First-principles data

Crystal, Space group, Functional, Remark, Result
ZrSnS2Se2, P3m1, PBE+D3(BJ), -, unit cell volume 141.9 Å³; number of formula units Z 1
AuLa₂Pd₄Sb₃, P4̄m2, r2SCAN, -, unit cell volume 223.5 Å³; number of formula units Z 1
CuGa₂Mg₆, P6̄2m, PBEsol, -, unit cell volume (9 atoms) 169.6 Å³
FeN₂V, P4̄m2, PBEsol, -, unit cell volume (Z = 1) 39.52 Å³; volume per atom 9.879 Å³
NbTe, P63/mmc, r2SCAN, -, unit cell volume 86.54 Å³; number of formula units Z 2
Ge₈Mo₂NiTi, Pm, PBE, -, unit cell volume (12 atoms) 194.8 Å³; volume per atom 16.23 Å³
Ni3Al4, Cm, MEAM (force field), doubtful: it relaxed to a cell whose proportions differ from the given one's by over 8%, unit cell volume 183.7 Å³; number of atoms in the cell 14; volume per atom 13.12 Å³
Ba₂F₁₀NiZn₂, C2/m, PBE+U, -, unit cell volume 850.8 Å³; number of atoms in the cell 60
NiSi₂₄Ta₁₁, C2, r2SCAN, -, unit cell volume 1026 Å³; number of atoms in the cell 72
ordered Cd₀.₅Zn₀.₅Te, P3m1, PET-OMAD-S (machine-learned potential), -, unit cell volume 124.3 Å³; number of atoms in the cell 4
CdHg₃Te₇Zn₃, R3m, Stillinger-Weber (force field), -, "unit cell volume (hexagonal axes, Z = 3) 1314 Å³"
ClFeLiO₆, P312, MACE-MPA-0 (machine-learned potential), -, unit cell volume 102.4 Å³; number of atoms in the cell 9; volume per atom 11.38 Å³